Crystal	Symmetry	Method	Result
delafossite AgInO2	No. 166	DFT (r2SCAN)	Vzz(O) 2.66 ×10²¹ V/m²; EFG asymmetry parameter η at the O site 0.00; magnitude of e²qQ/h at the O site 1.65 MHz; highest O NQR frequency 0.495 MHz
ScAm2TaO6	No. 14	DFT (r2SCAN)	Vzz(Sc) 0.51 ×10²¹ V/m²; EFG asymmetry parameter η at the Sc site 0.23; magnitude of e²qQ/h at the Sc site 2.71 MHz; highest Sc NQR frequency 0.578 MHz; Vzz(Ta) -4.24 ×10²¹ V/m²; EFG asymmetry parameter η at the Ta site 0.65
Cu3ZnSi	R-3m	DFT (r2SCAN)	Vzz(Cu) -1.94 ×10²¹ V/m²; EFG asymmetry parameter η at the Cu site 0.43; magnitude of e²qQ/h at the Cu site 10.3 MHz; highest Cu NQR frequency 5.32 MHz; Vzz(Zn) 6.11 ×10²¹ V/m²; EFG asymmetry parameter η at the Zn site 0.00
IrO3	No. 182	DFT (r2SCAN)	Vzz(O) 7.40 ×10²¹ V/m²; EFG asymmetry parameter η at the O site 0.04; magnitude of e²qQ/h at the O site 4.58 MHz; highest O NQR frequency 1.37 MHz
TiNbPdAl	No. 99	DFT (r2SCAN)	Vzz(Al) -0.79 ×10²¹ V/m²; EFG asymmetry parameter η at the Al site 0.19; magnitude of e²qQ/h at the Al site 2.82 MHz; highest Al NQR frequency 0.839 MHz
Cs2TiSe3	No. 63	r2SCAN+rVV10	Vzz(Cs) 5.53 ×10²¹ V/m²; EFG asymmetry parameter η at the Cs site 0.98; magnitude of e²qQ/h at the Cs site 0.459 MHz; highest Cs NQR frequency 0.088 MHz; Vzz(Ti) -1.28 ×10²¹ V/m²; EFG asymmetry parameter η at the Ti site 0.71
BaAgRu2O8	No. 12	DFT (r2SCAN)	Vzz(Ru) 1.45 ×10²¹ V/m²; EFG asymmetry parameter η at the Ru site 0.98; magnitude of e²qQ/h at the Ru site 16.2 MHz; highest Ru NQR frequency 4.30 MHz
BaRh2Zn2	No. 139	DFT (r2SCAN)	Vzz(Ba) -9.42 ×10²¹ V/m²; EFG asymmetry parameter η at the Ba site 0.00; magnitude of e²qQ/h at the Ba site 53.7 MHz; highest Ba NQR frequency 26.9 MHz; Vzz(Rh) 5.56 ×10²¹ V/m²; EFG asymmetry parameter η at the Rh site 0.00
Y3MoO7	No. 20	r2SCAN+U	Vzz(Mo) -8.70 ×10²¹ V/m²; EFG asymmetry parameter η at the Mo site 0.55; magnitude of e²qQ/h at the Mo site 4.63 MHz; highest Mo NQR frequency 1.32 MHz
ordered LiHg0.5Zn0.5F3	No. 146	DFT (r2SCAN)	Vzz(Zn) 2.03 ×10²¹ V/m²; EFG asymmetry parameter η at the Zn site 0.00; magnitude of e²qQ/h at the Zn site 5.98 MHz; highest Zn NQR frequency 1.79 MHz
Cs3ZnI5	No. 62	r2SCAN+rVV10	Vzz(Zn) 0.93 ×10²¹ V/m²; EFG asymmetry parameter η at the Zn site 0.42; magnitude of e²qQ/h at the Zn site 2.76 MHz; highest Zn NQR frequency 0.802 MHz
Ca2PdGa2	No. 12	DFT (r2SCAN)	Vzz(Pd) 5.63 ×10²¹ V/m²; EFG asymmetry parameter η at the Pd site 0.19; magnitude of e²qQ/h at the Pd site 89.8 MHz; highest Pd NQR frequency 26.8 MHz
Y12ScIn3	No. 123	DFT (r2SCAN)	Vzz(Sc) -1.70 ×10²¹ V/m²; EFG asymmetry parameter η at the Sc site 0.00; magnitude of e²qQ/h at the Sc site 9.03 MHz; highest Sc NQR frequency 1.93 MHz
BaPt2Zn4	No. 136	DFT (r2SCAN)	Vzz(Ba) -10.7 ×10²¹ V/m²; EFG asymmetry parameter η at the Ba site 0.62; magnitude of e²qQ/h at the Ba site 61.2 MHz; highest Ba NQR frequency 32.5 MHz; Vzz(Zn) 6.78 ×10²¹ V/m²; EFG asymmetry parameter η at the Zn site 0.33
Ce2CoSi3	No. 191	DFT (r2SCAN)	Vzz(Co) 4.87 ×10²¹ V/m²; EFG asymmetry parameter η at the Co site 0.00; magnitude of e²qQ/h at the Co site 49.5 MHz; highest Co NQR frequency 10.6 MHz; Vzz(Si) 2.38 ×10²¹ V/m²; EFG asymmetry parameter η at the Si site 0.34
Ag2FeGaO4	P-3m1	r2SCAN+U	Vzz(Ag) -17.8 ×10²¹ V/m²; EFG asymmetry parameter η at the Ag site 0.00; Vzz(Fe) 2.96 ×10²¹ V/m²; EFG asymmetry parameter η at the Fe site 0.03; Vzz(Ga) 3.47 ×10²¹ V/m²; EFG asymmetry parameter η at the Ga site 0.02
W2Ru5SiB2	No. 127	DFT (r2SCAN)	Vzz(W) -24.7 ×10²¹ V/m²; EFG asymmetry parameter η at the W site 0.74; Vzz(Si) 2.06 ×10²¹ V/m²; EFG asymmetry parameter η at the Si site 0.00; Vzz(B) -0.21 ×10²¹ V/m²; EFG asymmetry parameter η at the B site 0.10
LiCeCu2P2	No. 164	DFT (r2SCAN)	Vzz(Li) 0.02 ×10²¹ V/m²; Vzz(Cu) 3.10 ×10²¹ V/m²; EFG asymmetry parameter η at the Cu site 0.00; magnitude of e²qQ/h at the Cu site 16.5 MHz; highest Cu NQR frequency 8.26 MHz; Vzz(P) 0.19 ×10²¹ V/m²
ordered Cd0.75Zn0.25F2	No. 221	DFT (r2SCAN)	Vzz(Cd) 2.14 ×10²¹ V/m²; EFG asymmetry parameter η at the Cd site 0.00; Vzz(Zn) 0.00 ×10²¹ V/m²; Vzz(F) 1.69 ×10²¹ V/m²; EFG asymmetry parameter η at the F site 0.00
La6RhGe2S14	No. 1	DFT (r2SCAN)	Vzz(Rh) -4.10 ×10²¹ V/m²; EFG asymmetry parameter η at the Rh site 0.34
LuPdSn	P-62m	DFT (r2SCAN)	Vzz(Lu) -7.21 ×10²¹ V/m²; EFG asymmetry parameter η at the Lu site 0.63; magnitude of e²qQ/h at the Lu site 608 MHz; highest Lu NQR frequency 125 MHz; Vzz(Sn) -8.30 ×10²¹ V/m²; EFG asymmetry parameter η at the Sn site 0.65
C13H15N3O2S	No. 2	r2SCAN+rVV10	Vzz(S) 4.00 ×10²¹ V/m²; EFG asymmetry parameter η at the S site 0.15; magnitude of e²qQ/h at the S site 6.71 MHz; highest S NQR frequency 3.37 MHz
Na3CrH6	No. 148	DFT (r2SCAN)	Vzz(Cr) -0.169 ×10²¹ V/m²; EFG asymmetry parameter η at the Cr site 0.00; magnitude of e²qQ/h at the Cr site 0.613 MHz; highest Cr NQR frequency 0.307 MHz; Vzz(H) 0.81 ×10²¹ V/m²; EFG asymmetry parameter η at the H site 0.11
Y2Pd6Sn	P-3m1	DFT (r2SCAN)	Vzz(Sn) -13.0 ×10²¹ V/m²; EFG asymmetry parameter η at the Sn site 0.00
Bi3HfNbO9	No. 4	DFT (r2SCAN)	Vzz(Hf) 10.5 ×10²¹ V/m²; EFG asymmetry parameter η at the Hf site 0.82; magnitude of e²qQ/h at the Hf site 857 MHz; highest Hf NQR frequency 170 MHz; Vzz(Nb) 7.05 ×10²¹ V/m²; EFG asymmetry parameter η at the Nb site 0.31
Ce(SO4)2·4H2O	Fddd	r2SCAN+rVV10	Vzz(Ce) 14.6 ×10²¹ V/m²; EFG asymmetry parameter η at the Ce site 0.35; Vzz(S) -1.43 ×10²¹ V/m²; EFG asymmetry parameter η at the S site 0.67; magnitude of e²qQ/h at the S site 2.39 MHz; highest S NQR frequency 1.28 MHz
Na2ZnSiTe4	No. 121	r2SCAN+rVV10	Vzz(Na) 0.34 ×10²¹ V/m²; EFG asymmetry parameter η at the Na site 0.70; magnitude of e²qQ/h at the Na site 0.851 MHz; highest Na NQR frequency 0.459 MHz; Vzz(Zn) -0.86 ×10²¹ V/m²; EFG asymmetry parameter η at the Zn site 0.00
C2HCuN4O2	No. 19	r2SCAN+rVV10	Vzz(Cu) 11.8 ×10²¹ V/m²; EFG asymmetry parameter η at the Cu site 0.07; magnitude of e²qQ/h at the Cu site 62.7 MHz; highest Cu NQR frequency 31.4 MHz; Vzz(H) 2.89 ×10²¹ V/m²; EFG asymmetry parameter η at the H site 0.07
V8Mo4Cr	C2/m	DFT (r2SCAN)	Vzz(Cr) 0.14 ×10²¹ V/m²; EFG asymmetry parameter η at the Cr site 0.54; magnitude of e²qQ/h at the Cr site 0.521 MHz; highest Cr NQR frequency 0.273 MHz
Ir2AlB2	No. 139	DFT (r2SCAN)	Vzz(Al) 0.70 ×10²¹ V/m²; EFG asymmetry parameter η at the Al site 0.00; magnitude of e²qQ/h at the Al site 2.49 MHz; highest Al NQR frequency 0.747 MHz; Vzz(B) -1.19 ×10²¹ V/m²; EFG asymmetry parameter η at the B site 0.00
RbIn2UBr8	P2/m	r2SCAN+rVV10	Vzz(Rb) 2.41 ×10²¹ V/m²; magnitude of e²qQ/h at the Rb site 7.78 MHz; highest Rb NQR frequency 3.95 MHz; Vzz(In) -4.98 ×10²¹ V/m²; EFG asymmetry parameter η at the In site 0.50
Bi4MgO9	No. 13	DFT (r2SCAN)	Vzz(Mg) -2.32 ×10²¹ V/m²; EFG asymmetry parameter η at the Mg site 0.11; magnitude of e²qQ/h at the Mg site 11.2 MHz; highest Mg NQR frequency 3.34 MHz